crystal  method  result
NC|Si3|CH3 with 12×10¹² electrons per cm²  Ours   (LDA, rigid bands)  Stark contribution to the band-gap shift 2 meV; voltage on the gate -2.43 V; capacitive effective thickness 1.74 nm
H|Si1Ge1Si2|H at −2.5% strain with 22×10¹² electrons per cm²  VASP (PBE, rigid bands)  Stark contribution to the band-gap shift 58 meV; voltage on the gate 2.80 V; capacitive effective thickness 1.73 nm
CH3|Ge3|H with 5×10¹² holes per cm²  VASP (PBE, rigid bands)  Stark contribution to the band-gap shift -2 meV; voltage on the gate 0.612 V; capacitive effective thickness 1.79 nm
Br|Si2Ge1|H at +0.4% strain with 12×10¹² electrons per cm²  Ours   (LDA, charged gate)  Stark contribution to the band-gap shift -65 meV; capacitive effective thickness 1.43 nm
Cl|Si5|NC at +1.5% strain with 12×10¹² holes per cm²  Ours   (LDA, rigid bands)  Stark contribution to the band-gap shift -50 meV; voltage on the gate -2.27 V; capacitive effective thickness 1.68 nm